[DFT-r2SCAN] tetragonal Sc9MgZr2 in P4/mmm: N_3d(EF) of Sc in states/(eV·Sc atom) = 0.97, N_4d(EF) of Zr in states/(eV·Zr atom) = 1.20
[DFT-r2SCAN] rhombohedral Ca2Pt3Sn in R-3m: N_3d(EF) of Ca in states/(eV·Ca atom) = 0.33, N_5d(EF) of Pt in states/(eV·Pt atom) = 0.27, N_5s(EF) of Sn in states/(eV·Sn atom) = 0.076, N_5p(EF) of Sn in states/(eV·Sn atom) = 0.41
[DFT-r2SCAN] Nb3Co6Si2 in Im-3m: N_4d(EF) of Nb in states/(eV·Nb atom) = 0.75, N_3d(EF) of Co in states/(eV·Co atom) = 0.89, N_3p(EF) of Si in states/(eV·Si atom) = 0.18
[DFT-r2SCAN] orthorhombic ScZrZn2 in Cmcm: N_3d(EF) of Sc in states/(eV·Sc atom) = 0.97, N_4d(EF) of Zr in states/(eV·Zr atom) = 1.05, N_3d(EF) of Zn in states/(eV·Zn atom) = 0.015
[DFT-r2SCAN] hexagonal Pd6Si2B in P-62m: N_4d(EF) of Pd in states/(eV·Pd atom) = 0.22, N_3p(EF) of Si in states/(eV·Si atom) = 0.36, N_2p(EF) of B in states/(eV·B atom) = 0.32
[DFT-r2SCAN] monoclinic Y4CoSe2S in P2/m: N_4d(EF) of Y in states/(eV·Y atom) = 0.33, N_3d(EF) of Co in states/(eV·Co atom) = 0.16, N_4p(EF) of Se in states/(eV·Se atom) = 0.032, N_3p(EF) of S in states/(eV·S atom) = 0.030
[DFT-r2SCAN] orthorhombic Sc3Ir2Zn in Cmmm: N_3d(EF) of Sc in states/(eV·Sc atom) = 0.55, N_5d(EF) of Ir in states/(eV·Ir atom) = 0.19, N_3d(EF) of Zn in states/(eV·Zn atom) = 0.023
[DFT-r2SCAN] tetragonal Ca2IrPd3Ge4 in P-4m2: N_3d(EF) of Ca in states/(eV·Ca atom) = 0.29, N_5d(EF) of Ir in states/(eV·Ir atom) = 0.52, N_4d(EF) of Pd in states/(eV·Pd atom) = 0.23, N_4s(EF) of Ge in states/(eV·Ge atom) = 0.045, N_4p(EF) of Ge in states/(eV·Ge atom) = 0.37
[DFT-r2SCAN] tetragonal Sr2Pt4GaGe3 in P-4m2: N_4d(EF) of Sr in states/(eV·Sr atom) = 0.47, N_5d(EF) of Pt in states/(eV·Pt atom) = 0.35, N_4s(EF) of Ga in states/(eV·Ga atom) = 0.041, N_4p(EF) of Ga in states/(eV·Ga atom) = 0.49, N_4s(EF) of Ge in states/(eV·Ge atom) = 0.059, N_4p(EF) of Ge in states/(eV·Ge atom) = 0.49
[DFT-r2SCAN] tetragonal La6MgZn in I4/mmm: N_5d(EF) of La in states/(eV·La atom) = 0.75, N_4f(EF) of La in states/(eV·La atom) = 0.086, N_3d(EF) of Zn in states/(eV·Zn atom) = 0.010
[DFT-r2SCAN] tetragonal Ca2IrGe2 in P4/mbm: N_3d(EF) of Ca in states/(eV·Ca atom) = 0.22, N_5d(EF) of Ir in states/(eV·Ir atom) = 0.48, N_4s(EF) of Ge in states/(eV·Ge atom) = 0.002, N_4p(EF) of Ge in states/(eV·Ge atom) = 0.26
[DFT-r2SCAN] tetragonal LaCePd6 in P4/mmm: N_5d(EF) of La in states/(eV·La atom) = 0.27, N_4f(EF) of La in states/(eV·La atom) = 0.029, N_5d(EF) of Ce in states/(eV·Ce atom) = 0.25, N_4f(EF) of Ce in states/(eV·Ce atom) = 2.67, N_4d(EF) of Pd in states/(eV·Pd atom) = 0.040